Calculated properties

| Formula | Space group | Functional | Result |
|---|---|---|---|
| Sr2Au4Zn2Ga | I4/mmm | r2SCAN meta-GGA | PDOS(E_F) of strontium 4d orbitals per eV per atom of Sr 0.47; PDOS(E_F) of gold 5d orbitals per eV per atom of Au 0.055; PDOS(E_F) of zinc 3d orbitals per eV per atom of Zn 0.007; PDOS(E_F) of gallium 4s orbitals per eV per atom of Ga 0.079; PDOS(E_F) of gallium 4p orbitals per eV per atom of Ga 0.46 |
| Ti3V3Au2 | R32 | r2SCAN meta-GGA | PDOS(E_F) of titanium 3d orbitals per eV per atom of Ti 0.47; PDOS(E_F) of vanadium 3d orbitals per eV per atom of V 0.63; PDOS(E_F) of gold 5d orbitals per eV per atom of Au 0.072 |
| AuGaTe4 | C2/m | r2SCAN+rVV10 | PDOS(E_F) of gold 5d orbitals per eV per atom of Au 0.093; PDOS(E_F) of gallium 4s orbitals per eV per atom of Ga 0.033; PDOS(E_F) of gallium 4p orbitals per eV per atom of Ga 0.069; PDOS(E_F) of tellurium 5s orbitals per eV per atom of Te 0.015; PDOS(E_F) of tellurium 5p orbitals per eV per atom of Te 0.43 |
| Ag2AuGa | P4/mmm | r2SCAN meta-GGA | PDOS(E_F) of silver 4d orbitals per eV per atom of Ag 0.058; PDOS(E_F) of gold 5d orbitals per eV per atom of Au 0.094; PDOS(E_F) of gallium 4s orbitals per eV per atom of Ga 0.13; PDOS(E_F) of gallium 4p orbitals per eV per atom of Ga 0.53 |